At the DFT-r2SCAN level, Rh6CaSi4 (space group P-6m2) shows a reflectance (λ = 450 nm) of 49 %, a reflectance (λ = 550 nm) of 54 %, a reflectance (λ = 633 nm) of 53 % and a reflectance (λ = 650 nm) of 53 %.

At the r2SCAN with HSE06 band edges level, Rb on Cs's site in CsRb2CdH5 (space group I4/mcm) shows a ZPL of the conduction-band-to-defect transition (initial charge state +2) of 2.44 eV, a reorganisation energy λ for electron capture by a centre of charge +2 of 0.85 eV, a mean phonon energy of the q → q − 1 electron-capture transition with q = +2 of 118 meV, a classical CC-diagram barrier to nonradiative electron trapping by a defect of charge +2 of 0.75 eV, a photoluminescence peak energy for radiative recombination of a conduction-band electron with the defect in charge state +2 of 1.59 eV and an emission FWHM at 300 K for electron capture in charge state +2 of 0.75 eV.